Simulation summary

Crystal, Space group, Method, Result
Zr2IrPt5, Pbam, r²SCAN, Zr 4d partial density of states at the Fermi level per eV per Zr atom 0.10; Ir 5d partial density of states at the Fermi level per eV per Ir atom 0.75; Pt 5d partial density of states at the Fermi level per eV per Pt atom 0.40
Er3NiAl3Ge2, P-62m, r²SCAN, Er 5d partial density of states at the Fermi level per eV per Er atom 0.53; Ni 3d partial density of states at the Fermi level per eV per Ni atom 0.67; Al 3p partial density of states at the Fermi level per eV per Al atom 0.24; Ge 4s partial density of states at the Fermi level per eV per Ge atom 0.032; Ge 4p partial density of states at the Fermi level per eV per Ge atom 0.18
InNiSc₃, "P6₃/mmc, hexagonal", r²SCAN, Sc 3d partial density of states at the Fermi level per eV per Sc atom 0.58; Ni 3d partial density of states at the Fermi level per eV per Ni atom 0.17; In 5s partial density of states at the Fermi level per eV per In atom 0.016; In 5p partial density of states at the Fermi level per eV per In atom 0.24
Cr₂Zr, "Cmcm, orthorhombic", r²SCAN, Zr 4d partial density of states at the Fermi level per eV per Zr atom 0.67; Cr 3d partial density of states at the Fermi level per eV per Cr atom 0.59
BiMg₁₄Mn, "P6̄m2, hexagonal", r²SCAN, Mn 3d partial density of states at the Fermi level per eV per Mn atom 0.81; Bi 6s partial density of states at the Fermi level per eV per Bi atom 0.010; Bi 6p partial density of states at the Fermi level per eV per Bi atom 0.39
AuBa₂Zn, "P4/mmm, tetragonal", r²SCAN, Ba 5d partial density of states at the Fermi level per eV per Ba atom 1.34; Au 5d partial density of states at the Fermi level per eV per Au atom 0.074; Zn 3d partial density of states at the Fermi level per eV per Zn atom 0.009
AuCu₂Sc₈, "C2/m, monoclinic", r²SCAN, Sc 3d partial density of states at the Fermi level per eV per Sc atom 0.68; Cu 3d partial density of states at the Fermi level per eV per Cu atom 0.071; Au 5d partial density of states at the Fermi level per eV per Au atom 0.089
Mn₃Pd₁₂Rh, "P4/mmm, tetragonal", r²SCAN, Mn 3d partial density of states at the Fermi level per eV per Mn atom 0.15; Rh 4d partial density of states at the Fermi level per eV per Rh atom 1.40; Pd 4d partial density of states at the Fermi level per eV per Pd atom 0.76
Na₉Sn₄, "P6₃/mmc, hexagonal", r²SCAN, Sn 5s partial density of states at the Fermi level per eV per Sn atom 0.023; Sn 5p partial density of states at the Fermi level per eV per Sn atom 0.79
NTa₃Zn₃, "Fd3̄m, cubic", r²SCAN, Ta 5d partial density of states at the Fermi level per eV per Ta atom 0.94; Zn 3d partial density of states at the Fermi level per eV per Zn atom 0.023; N 2p partial density of states at the Fermi level per eV per N atom 0.18
AgGaZn₁₄, "Amm2, orthorhombic", r²SCAN, Ag 4d partial density of states at the Fermi level per eV per Ag atom 0.042; Zn 3d partial density of states at the Fermi level per eV per Zn atom 0.005; Ga 4s partial density of states at the Fermi level per eV per Ga atom 0.051; Ga 4p partial density of states at the Fermi level per eV per Ga atom 0.35
Ba₂Bi₄In₃, "Cmce, orthorhombic", r2SCAN+rVV10, Ba 5d partial density of states at the Fermi level per eV per Ba atom 0.30; In 5s partial density of states at the Fermi level per eV per In atom 0.22; In 5p partial density of states at the Fermi level per eV per In atom 0.23; Bi 6s partial density of states at the Fermi level per eV per Bi atom 0.046; Bi 6p partial density of states at the Fermi level per eV per Bi atom 0.38
AuPd₃Sn₄Sr₂, "P4̄m2, tetragonal", r²SCAN, Sr 4d partial density of states at the Fermi level per eV per Sr atom 0.43; Pd 4d partial density of states at the Fermi level per eV per Pd atom 0.23; Au 5d partial density of states at the Fermi level per eV per Au atom 0.12; Sn 5s partial density of states at the Fermi level per eV per Sn atom 0.053; Sn 5p partial density of states at the Fermi level per eV per Sn atom 0.51
BiPd₄Sr, "F4̄3m, cubic", r²SCAN, Sr 4d partial density of states at the Fermi level per eV per Sr atom 0.32; Pd 4d partial density of states at the Fermi level per eV per Pd atom 0.89; Bi 6s partial density of states at the Fermi level per eV per Bi atom 0.036; Bi 6p partial density of states at the Fermi level per eV per Bi atom 1.17
Mn2PaO6, I4/mmm, r2SCAN+U, Mn 3d partial density of states at the Fermi level per eV per Mn atom 0.20; Pa 6d partial density of states at the Fermi level per eV per Pa atom 0.006; Pa 5f partial density of states at the Fermi level per eV per Pa atom 0.009; O 2p partial density of states at the Fermi level per eV per O atom 0.14
CsNb3SBr7, P21/c, r2SCAN+rVV10, Nb 4d partial density of states at the Fermi level per eV per Nb atom 0.53; S 3p partial density of states at the Fermi level per eV per S atom 0.045; Br 4p partial density of states at the Fermi level per eV per Br atom 0.074
spinel CuRh2S4, Fd-3m, r²SCAN, Cu 3d partial density of states at the Fermi level per eV per Cu atom 0.73; Rh 4d partial density of states at the Fermi level per eV per Rh atom 0.66; S 3p partial density of states at the Fermi level per eV per S atom 0.77
Ba₃Cu₉Zn₂, "Immm, orthorhombic", r²SCAN, Ba 5d partial density of states at the Fermi level per eV per Ba atom 0.61; Cu 3d partial density of states at the Fermi level per eV per Cu atom 0.071; Zn 3d partial density of states at the Fermi level per eV per Zn atom 0.007
MnPdTe, F-43m, r²SCAN, Mn 3d partial density of states at the Fermi level per eV per Mn atom 0.013; Pd 4d partial density of states at the Fermi level per eV per Pd atom 0.013; Te 5s partial density of states at the Fermi level per eV per Te atom 0.003; Te 5p partial density of states at the Fermi level per eV per Te atom 0.029
PtSn₂Sr, "Immm, orthorhombic", r²SCAN, Sr 4d partial density of states at the Fermi level per eV per Sr atom 0.36; Pt 5d partial density of states at the Fermi level per eV per Pt atom 0.20; Sn 5s partial density of states at the Fermi level per eV per Sn atom 0.033; Sn 5p partial density of states at the Fermi level per eV per Sn atom 0.35
Ag₂As₂Ca, "I4/mmm, tetragonal", r²SCAN, Ca 3d partial density of states at the Fermi level per eV per Ca atom 0.30; Ag 4d partial density of states at the Fermi level per eV per Ag atom 0.065; As 4s partial density of states at the Fermi level per eV per As atom 0.061; As 4p partial density of states at the Fermi level per eV per As atom 0.52
Al₃Mo₂Zn₉, "P3̄m1, trigonal", r²SCAN, Mo 4d partial density of states at the Fermi level per eV per Mo atom 0.59; Zn 3d partial density of states at the Fermi level per eV per Zn atom 0.007; Al 3p partial density of states at the Fermi level per eV per Al atom 0.32
Pr₃Pt₃Sb₄, "I4̄3d, cubic", r²SCAN, Pr 5d partial density of states at the Fermi level per eV per Pr atom 0.66; Pt 5d partial density of states at the Fermi level per eV per Pt atom 0.44; Sb 5s partial density of states at the Fermi level per eV per Sb atom 0.030; Sb 5p partial density of states at the Fermi level per eV per Sb atom 0.78
TiCuB, Cmcm, r²SCAN, Ti 3d partial density of states at the Fermi level per eV per Ti atom 0.70; Cu 3d partial density of states at the Fermi level per eV per Cu atom 0.082; B 2p partial density of states at the Fermi level per eV per B atom 0.074
AuGaSr₂, "P2₁/m, monoclinic", r²SCAN, Sr 4d partial density of states at the Fermi level per eV per Sr atom 0.50; Au 5d partial density of states at the Fermi level per eV per Au atom 0.091; Ga 4s partial density of states at the Fermi level per eV per Ga atom 0.024; Ga 4p partial density of states at the Fermi level per eV per Ga atom 1.15
Sr₂PtCmO₆, "P2₁/c, monoclinic", r²SCAN, Sr 4d partial density of states at the Fermi level per eV per Sr atom 0.063; Pt 5d partial density of states at the Fermi level per eV per Pt atom 1.55; Cm 6d PDOS at EF (states/eV/Cm atom) 0.030; Cm 5f PDOS at EF (states/eV/Cm atom) 1.79; O 2p partial density of states at the Fermi level per eV per O atom 0.54
CaCu₄Ga₂Y₂, "C2/m, monoclinic", r²SCAN, Ca 3d partial density of states at the Fermi level per eV per Ca atom 0.40; Y 4d partial density of states at the Fermi level per eV per Y atom 1.03; Cu 3d partial density of states at the Fermi level per eV per Cu atom 0.10; Ga 4s partial density of states at the Fermi level per eV per Ga atom 0.024; Ga 4p partial density of states at the Fermi level per eV per Ga atom 0.49
Ca2AlGe2, C2/m, r²SCAN, Ca 3d partial density of states at the Fermi level per eV per Ca atom 0.12; Al 3p partial density of states at the Fermi level per eV per Al atom 0.057; Ge 4s partial density of states at the Fermi level per eV per Ge atom 0.014; Ge 4p partial density of states at the Fermi level per eV per Ge atom 0.17
AgSe₈V₄, "C2/m, monoclinic", r²SCAN, Ag 4d partial density of states at the Fermi level per eV per Ag atom 0.19; V 3d partial density of states at the Fermi level per eV per V atom 0.32; Se 4p partial density of states at the Fermi level per eV per Se atom 0.23
Al₃Ba₅In₂Sn, "P6̄m2, hexagonal", r²SCAN, Ba 5d partial density of states at the Fermi level per eV per Ba atom 0.29; In 5s partial density of states at the Fermi level per eV per In atom 0.028; In 5p partial density of states at the Fermi level per eV per In atom 0.50; Al 3p partial density of states at the Fermi level per eV per Al atom 0.27; Sn 5s partial density of states at the Fermi level per eV per Sn atom 0.005; Sn 5p partial density of states at the Fermi level per eV per Sn atom 0.38
Pd₉Sb₂Sr, "I4₁/amd, tetragonal", r²SCAN, Sr 4d partial density of states at the Fermi level per eV per Sr atom 0.20; Pd 4d partial density of states at the Fermi level per eV per Pd atom 0.30; Sb 5s partial density of states at the Fermi level per eV per Sb atom 0.076; Sb 5p partial density of states at the Fermi level per eV per Sb atom 0.47
Ga₂GeZr₅, "I4/mcm, tetragonal", r²SCAN, Zr 4d partial density of states at the Fermi level per eV per Zr atom 0.92; Ga 4s partial density of states at the Fermi level per eV per Ga atom 0.019; Ga 4p partial density of states at the Fermi level per eV per Ga atom 0.18; Ge 4s partial density of states at the Fermi level per eV per Ge atom 0.011; Ge 4p partial density of states at the Fermi level per eV per Ge atom 0.087